DFT results

[MACE-MPA-0 (machine-learned potential)] Lu2RuCoC2 [Pmmm]: unit cell volume = 88.78 Å³, number of formula units Z = 1
[r²SCAN+rVV10] Au2RuTe3 [Pm]: unit cell volume (Z = 13) = 1851 Å³
[DFT (r2SCAN)] Al₆CoCu [Pmc2₁, No. 26]: unit cell volume = 233.6 Å³, number of atoms in the cell = 16
[DFT (r2SCAN)] Li3Be2(PO4)F4 [I-4]: unit cell volume = 561.7 Å³, number of formula units Z = 4, volume per atom = 10.03 Å³
[PET-MAD-S 1.6+D3(BJ) (machine-learned potential)] H₂O₂Zn [P3̄m1, No. 164]: unit cell volume (5 atoms) = 39.53 Å³
[DFT (r2SCAN)] BAsO4 [P-43n]: unit cell volume = 509.4 Å³, number of atoms in the cell = 36, volume per atom = 14.15 Å³
[DFT-PBEsol] Br₃PSr₃ [Pm3̄m, No. 221]: unit cell volume = 230.1 Å³, number of formula units Z = 1
[PET-MAD-S 1.6 (machine-learned potential)] Al7P2As3Sb2 [R3m]: unit cell volume (hexagonal axes, Z = 3) = 1007 Å³, volume per atom = 23.98 Å³
[DFT-PBEsol] In₆N₈SiZn [Pm, No. 6]: unit cell volume (Z = 1) = 230.0 Å³
[MACE-MPA-0 (machine-learned potential)] Al₃Bi₄GaS₈ [P1̄, No. 2]: unit cell volume = 362.5 Å³, number of atoms in the cell = 16
[DFT (LDA)] zirconium orthosilicate [R3̄m, No. 166]: unit cell volume (hexagonal axes) = 165.2 Å³, number of formula units Z = 3
[r²SCAN+rVV10] Zr2TaRh [P4/mmm]: unit cell volume = 75.05 Å³, number of formula units Z = 1
[r²SCAN+rVV10] titanium(IV) sulfide [R3̄m, No. 166]: unit cell volume (hexagonal axes) = 351.9 Å³, number of formula units Z = 6
[DFT (r2SCAN)] LaN₂Sb [Cc, No. 9]: unit cell volume = 290.9 Å³, number of formula units Z = 4, volume per atom = 18.18 Å³
[BEEF-vdW] Cd₅SSe₂Te₂ [P1, No. 1]: unit cell volume = 322.0 Å³, number of formula units Z = 1, volume per atom = 32.20 Å³
[revTPSS] monoclinic copper(II) oxide: unit cell volume = 84.48 Å³, number of atoms in the cell = 8, volume per atom = 10.56 Å³